We ran r2SCAN shifted to the HSE06 gap on ordered Ba0.5Sr0.5HfO3 in I-42m and found that its direct absorption onset at α = 1 μm⁻¹ is 5.66 eV, its computed onset–gap separation (E$_{onset}$ − E$_{gap}$) is 0.16 eV, its direct absorption onset at α = 10 μm⁻¹ is 6.15 eV, its optical absorption coefficient for vertical transitions at a wavelength of 589 nm is 0.00 per μm and its theoretical maximum power conversion efficiency of a 0.5 μm thick solar cell from direct absorption is 0.0 %.
We ran hybrid DFT (HSE06) on LaVO$_2$(IO$_3$)$_4$·H$_2$O in P2$_1$ and found that its computed electronic band gap is 4.40 eV.
We ran DFT (r2SCAN) on fcc molybdenum and found that its density of states within about 0.2 eV of the Fermi energy is 1.200 states/eV per atom and its mean Fermi speed is 5.560 10⁵ m/s.
We ran HISS on Sc$_2$CoIn in P4/mmm and found that its density of states within about 0.2 eV of the Fermi energy is 0.307 states/eV per atom, its degree of spin polarisation around E$_F$ is -13.12 % and its largest atomic spin magnetic moment is 1.731 μ_B.
When Ce2Tc3Cu in C2/m is calculated with DFT (r2SCAN), the Re ε$_r$ at 633 nm wavelength is -5.8 and the imaginary part of the dielectric constant at a wavelength of 633 nm is 36.
We ran hybrid DFT (HSE06) on $\mathrm{Zr_{Ga}}$–$\mathrm{Zr_{Ga}}$ in beta-gallium(III) oxide and found that its association energy (positive = bound) for ($\mathrm{Zr_{Ga}}$–$\mathrm{Zr_{Ga}}$)$^{+2}$ from $\mathrm{Zr_{Ga}}^{+1}$ + $\mathrm{Zr_{Ga}}^{+1}$ is -0.26 eV.
When the $\mathrm{V_{Mg}}$ defect in MgP$_2$ in P4$_3$2$_1$2 is calculated with r2SCAN with HSE06 band edges (remark: further charges may be stable), the zero-phonon transition energy for hole capture by the q = -2 defect is 1.30 eV, the reorganisation energy λ for hole capture by a centre of charge -2 is 0.13 eV, the mean phonon energy ħω for hole capture at q = -2 is 32 meV, the S (Huang–Rhys, lower bound) for h⁺ capture at q = -2 is 4.2 and the luminescence band maximum for radiative capture of a hole by the defect with charge -2 is 1.17 eV.
When monoclinic ZnSiO$_3$ (010)/orthorhombic RbO (011) is calculated with r2SCAN+rVV10 with HSE06 band edges, the ΔE$_v$ (ZnSiO$_3$ relative to RbO) is -3.84 eV and the ΔE$_c$ (ZnSiO$_3$ relative to RbO) is -1.79 eV.
When TaW in Cm is calculated with PBEsol with spin–orbit coupling, the critical temperature T$_c$ (Coulomb pseudopotential μ* = 0.10) is 0.00 K and the critical temperature T$_c$ (Coulomb pseudopotential μ* = 0.16) is 0.00 K.
When ordered Sr$_{0.25}$Ca$_{0.75}$S in Cmmm is calculated with DFT-PBEsol, the formation energy from the elements is -2.21 eV atom⁻¹.
When Na2Mo4O13 in P-1 is calculated with r2SCAN shifted to the HSE06 gap, the direct absorption onset at α = 1 μm⁻¹ is 4.09 eV, the computed onset–gap separation (E$_{onset}$ − E$_{gap}$) is 0.73 eV, the direct absorption onset at α = 10 μm⁻¹ is 4.27 eV, the optical absorption coefficient for vertical transitions at a wavelength of 589 nm is 0.00 per μm and the theoretical maximum power conversion efficiency of a 0.5 μm thick solar cell from direct absorption is 0.1 %.
We ran DFT (r2SCAN) on LuCo in I4$_1$/amd and found that its modulus of rigidity is 44 GPa and its Young's modulus is 112 GPa.